Computed values

AlZnTi4C2 (Amm2, orthorhombic) / HSE06 / theoretical energy band gap: 0.0 eV
AlGa2Co6 (C2/m, monoclinic) / HSE06 / near-Fermi-level density of states (DOS, window half-width ≈ 0.2 eV): 0.230 states/eV per atom / spin polarization ratio near the Fermi energy: -16.91 % / max. atomic spin moment m_s: 1.817 μ_B
Cd3Rb2Br8 (C2/m, monoclinic) / r2SCAN+rVV10 / energy above the convex hull: 44 meV per atom / cohesive energy: 2.67 eV atom⁻¹ / ρ_calc: 4.23 g/cc
Sr2Ca(AsO4)2 (R-3m) / r2SCAN with spin–orbit coupling / r2SCAN-calculated gap including spin-orbit effects: 5.04 eV
MnK2F6 (Fm-3m, cubic), (331) surface, terminated by a half-occupied layer of F, with a half-occupied layer of KF, a half-occupied layer of Mn, a half-occupied layer of KF, 2 F, a half-occupied layer of F and KF beneath / r2SCAN+U / specific surface energy: 0.2 J/m2
Al2AgO3Cl (Cm, monoclinic) / r2SCAN / lowest zone-center optical phonon frequency (negative if imaginary): 32.52 1/cm
L10 AuCu (P4/mmm, tetragonal), (001) surface, Cu-terminated, with Au beneath / r2SCAN / work function φ: 4.3 eV
Pu2UCl8 (C2/m, monoclinic) / r2SCAN+rVV10 / μ_0M_s: 0.35 T / spin polarization at E_F: 100 %